First-principles data

S (P3221, trigonal) was studied in r2SCAN+rVV10, where its elastic constant C11 equals 20.1 GPa, its elastic constant C12 equals 6.4 GPa, its elastic constant C13 equals 6.2 GPa, its elastic constant C33 equals 141 GPa, its elastic constant C44 equals 7.8 GPa and its elastic constant C14 equals -3.4 GPa.

Ba2Pt6GaSb (C2/m, monoclinic) was studied in r2SCAN, where its abs. cross section per particle volume (small sphere in water, 400–700 nm) equals 17 μm²/μm³ and its abs. cross section per particle volume (small sphere in water, 700–1350 nm) equals 5.7 μm²/μm³.

Within r2SCAN, YbNiAl2 (Cmcm) is found to have a resistivity–mean free path product along the worst axis of 18.9 ×10⁻¹⁶ Ω m².

Within r2SCAN+U, AgCr(PO4)2 (P-1) is found to have a mean on-site interatomic force constant (IFC) for Ag of 142 N/m, a mean on-site interatomic force constant (IFC) for Cr of 428 N/m, a mean on-site interatomic force constant (IFC) for P of 852 N/m and a mean on-site interatomic force constant (IFC) for O of 326 N/m.